{"compound": "In₂TlK₃Cl₆", "space_group": "C2/m", "method": "r2SCAN+rVV10", "VB1–VB2 splitting [eV]": 0.00}